Simulation summary

At the r²SCAN level, Ti3NbFe2 (P4/mmm) shows a magnetization M of 0.06 μB per atom.

According to dielectric-dependent PBE0, amorphous Nb0.8Y0.2O2.3 on Si (remark: a learned potential made the glass; this method failed its lab check) has a computed forbidden gap width of the dielectric of 5.302 eV.

According to r²SCAN, La2Hg3Sn3 (Pmmm) has a shear modulus of 23 GPa and an elastic modulus (E) of 61 GPa.

According to r²SCAN, Hf2PdN (Cmcm) (remark: metallic, and in good metals electrons carry most of the heat) has a bulk-to-shear modulus ratio of 2.74, a v_l of 4.73 km s⁻¹, a transverse sound velocity of 2.34 km s⁻¹, an average elastic wave velocity v_m of 2.63 km s⁻¹, a Debye temperature (Θ_D) of 318 K and a minimum lattice thermal conductivity of 0.86 W m⁻¹ K⁻¹.